Simulation summary

Zr₂SnS₅Se in P3m1 by HLE16 -> average electron effective mass 0.82 m_e
urea (CH4N2O) in P-421m by DFT (LDA) -> average electron effective mass 0.79 m_e
manganese carbodiimide in P6̄m2 by DFT (PBEsol) (remark: doubtful: the gap is so narrow that the bands may be inverted) -> average electron effective mass 1.59 m_e
ordered Cs₂NaSb₀.₅P₀.₅ in P6̄m2 by PBEsol+D3(BJ) -> average electron effective mass 0.18 m_e
Cs2NaLiSe2 in Ibam by r2SCAN+rVV10 -> average electron effective mass 0.70 m_e
Na₃AgF₃Br in Pm3̄m by WC -> average electron effective mass 0.45 m_e
sodium copper oxide NaCu₃O₂ in P2 by DFT (r2SCAN) -> average electron effective mass 1.47 m_e
F in Fmmm by rev-vdW-DF2 -> average electron effective mass 1.58 m_e
C₂H₅N₃O₃ in Cc, at 4 gigapascals by HISS (remark: doubtful) -> average electron effective mass 1.98 m_e
yttrium chromate(VI) in P1̄ by DFT (r2SCAN) -> average electron effective mass 5.20 m_e
manganese hexafluorozirconate in R3̄ by r2SCAN+U -> average electron effective mass 26.00 m_e
HfTi₂FeOs₂Al₆ in Imm2 by vdW-DF-cx (remark: doubtful) -> average electron effective mass 0.36 m_e
Be₂Cd₃STe₄ in R3m by rMS-RPBEl -> average electron effective mass 0.16 m_e
Li2Fe2O(PO4)2F in P1 by r2SCAN+U -> average electron effective mass 21.00 m_e
Au₂GeSe₃ in Cc by SCAN+rVV10 (remark: doubtful) -> average electron effective mass 0.95 m_e
rubidium potassium hydride RbK₂H₃ in Immm by DFT (r2SCAN) (remark: doubtful) -> average electron effective mass 0.54 m_e
LiCl·2H₂O in P2₁/c by r2SCAN+rVV10 -> average electron effective mass 0.51 m_e
magnesium beryllium selenide MgBe₃Se₄ in P4̄3m, (001) in-plane biaxial strain of -1.5% by DFT (PBEsol) -> average electron effective mass 0.41 m_e
BaAu₂SiSe₄ in I222 by DFT (PBEsol) -> average electron effective mass 0.25 m_e
PbWO₃(SeO₃) in P1̄ by DFT (r2SCAN) -> average electron effective mass 1.40 m_e
Lu4Zr3O12 in P-1 by DFT (r2SCAN) -> average electron effective mass 8.70 m_e
Sb₂AsP in Cm by r2SCAN+rVV10 -> average electron effective mass 0.41 m_e
CsCl-type cesium fluoride by DFT (r2SCAN) -> average electron effective mass 0.62 m_e
SrCaCuO₂Br₂ in I4mm by r2SCAN+rVV10 -> average electron effective mass 1.20 m_e